Q: What does r2SCAN+U ΔSCF, scaled to measurement give for Ba₂Mg(BO₃)₂ (R3̄m, #166)?
A: The energy of Ce³⁺'s lowest 4f-5d absorption is 4.14 eV and the energy of Ce³⁺'s 5d-4f emission is 3.39 eV.